With r2SCAN, we obtain for Mn (I-43m) a cell volume V of 829.4 Å³ and a number of atoms in the cell of 58. Calculations on Tl2Se (P-3m1) with r2SCAN yield a cell volume V (Z = 1) of 99.81 Å³. Calculations on B20 NiSi with LDA yield a cell volume V (8 atoms) of 86.57 Å³ and a volume per atom of 10.82 Å³. Calculations on cubic GeS (Fm-3m) with PBEsol yield a cell volume V of 152.1 Å³ and a number of atoms in the cell of 8. Calculations on ZrBr (R-3m) with r2SCAN+rVV10 yield a cell volume V (hexagonal axes) of 301.1 Å³ and a number of formula units Z of 6. Calculations on Ti2IrSi2 (Immm) with HSE06 yield a cell volume V of 145.9 Å³, a number of atoms in the cell of 10 and a volume per atom of 14.59 Å³. With r2SCAN+rVV10, we obtain for BaI2 (P-3m1) a cell volume V (3 atoms) of 153.5 Å³. With r2SCAN+U, we obtain for orthorhombic LaMnO3 a cell volume V (20 atoms) of 242.6 Å³. Calculations on Cr8Co (C2/m) with MEAM (force field) yield a cell volume V (18 atoms) of 211.4 Å³. Calculations on SnSSe (Cc) with MS1 yield a cell volume V (12 atoms) of 385.0 Å³. Calculations on Na3PaTi2S6 (C2/m) with r2SCAN yield a cell volume V of 482.9 Å³, a number of atoms in the cell of 24 and a volume per atom of 20.12 Å³. Calculations on TiP-type ZrAs (P63/mmc) with r2SCAN yield a cell volume V (Z = 4) of 163.9 Å³. Calculations on KLiPu2Cl8 (P2/m) with r2SCAN+rVV10 yield a cell volume V of 343.4 Å³ and a number of atoms in the cell of 12. With revPBE+D3, we obtain for TaMn2 (P63/mmc) a cell volume V (Z = 4) of 153.7 Å³ and a volume per atom of 12.81 Å³. Calculations on PbHg2ZnS4 (I-42m) with PET-OMAD-S (machine-learned potential) yield a cell volume V of 406.7 Å³ and a number of formula units Z of 2. Calculations on In4Al2As3Sb3 (P3m1) with PBEsol yield a cell volume V of 354.5 Å³ and a number of formula units Z of 1.